Computed values

At the r2SCAN level, Y5Ni2Te (space group I4/mcm) shows an ε′(633 nm) of -0.25 and an ε″(633 nm) of 14.
At the r2SCAN level, Ir3Te2Se4 (space group C2/m) shows an ε′(633 nm) of 18 and an ε″(633 nm) of 17.
According to r2SCAN, CaYPd2In4 (space group Amm2) has an ε′(633 nm) of -3.7 and an ε″(633 nm) of 19.
According to r2SCAN, VNi2P2 (space group P-3m1) has an ε′(633 nm) of 0.67 and an ε″(633 nm) of 18.
At the r2SCAN level, SrCuP2 (space group Fmm2) shows an ε′(633 nm) of 1.5 and an ε″(633 nm) of 7.7.
According to r2SCAN, CoCuZnGa (space group P4mm) has an ε′(633 nm) of -4.7 and an ε″(633 nm) of 15.
According to r2SCAN, Ti3CPN (space group P-3m1) has an ε′(633 nm) of -5.0 and an ε″(633 nm) of 18.
At the r²SCAN+rVV10 level, CaAgSb (space group P6_3/mmc) shows an ε′(633 nm) of 29 and an ε″(633 nm) of 12.
According to r2SCAN, CaMg2Pd2Sn2 (space group R-3m) has an ε′(633 nm) of -6.0 and an ε″(633 nm) of 5.4.
According to r2SCAN, W6AlSi (space group Pm-3) has an ε′(633 nm) of 12 and an ε″(633 nm) of 28.
According to r2SCAN, Mg4HfAu5 (space group P4/mmm) has an ε′(633 nm) of -20 and an ε″(633 nm) of 16.
At the r2SCAN level, BaPd2Ag10 (space group Fmmm) shows an ε′(633 nm) of -10 and an ε″(633 nm) of 9.5.